First-principles data

ordered Sc2Cd0.5Zn0.5Cu [R-3m, rhombohedral], (0001) biaxial strain, ε∥ = +1.5%, ε⊥ = 0; PET-OMat-S (machine-learned potential); E_strained − E_unstrained: 4.634 meV/atom; mean in-plane stress σ∥ (positive = tensile): 2.536 GPa
β-triboron silicide, nitrogen substitutional on silicon, Wyckoff position 8i (0.23, 0.25, 0.56), at the chemical potential limit that most favours the defect; r2SCAN with HSE06 band edges (remark: further charges may be stable); ΔHf (EF = E_VBM + Eg/2): 3.47 eV